Simulation summary

[DFT (r2SCAN)] ZrTiN [Pmmn]: CIE L* = 79, CIELAB a* = 1, CIELAB b* = 2, CIELAB chroma C* = 3
[DFT (r2SCAN)] amorphous Ni56Fe29B15 alloy (at.%) (remark: a learned potential made the glass): volumetric mass density = 8.148 g/cm^3, mean coordination number = 12.1, bond length averaged over all bonds = 2.438 Å, ΔEf = -0.0191 eV per atom
[DFT (r2SCAN)] SiAsH [P3m1], (0001) surface: surface energy = 0.04 J/m^2
[DFT (r2SCAN)] TiNbVAl [F-43m] (remark: metallic, and in good metals electrons carry most of the heat): K/μ = 1.95, longitudinal sound velocity = 6.28 km/s, speed of sound (transverse waves) = 3.47 km/s, average sound speed v_avg = 3.86 km/s, ΘD = 454 K, amorphous limit of the lattice thermal conductivity = 1.1 W m⁻¹ K⁻¹